DFT results

## Pm(SeO3)F (P2_1/m)
r²SCAN shifted to the HSE06 gap results
refractive index in the long-wavelength limit: 1.69
high-frequency dielectric constant: 2.85
n(589 nm): 1.71
long-wavelength birefringence: 0.173
birefringence at 589 nm: 0.186
Abbe's number: 43